First-principles data

| compound | symmetry | system | functional | hole mobility μh (full matrix elements) [cm² V⁻¹ s⁻¹] |
|---|---|---|---|---|
| In₃AlP₄ | I-42m | carriers: holes | full matrix elements in PBEsol, on HSE06's bands | 150 |